Within DFT (r2SCAN), monoclinic PdPO4·H2O in No. 15 is found to have a magnetic moment per formula unit of 0.00 μB. Within DFT (r2SCAN), rhombohedral Pu3CuLi4S8 in No. 166 is found to have a total moment μ_tot of 13.00 μB per formula unit. cubic Sc2Fe2O7 in No. 227 was studied in r²SCAN+U, where its net moment per formula unit equals 8.00 μB. Within r²SCAN+rVV10, rhombohedral silver(I) cyanide (AgCN) in No. 160 is found to have a total moment μ_tot of 0.00 μB per formula unit.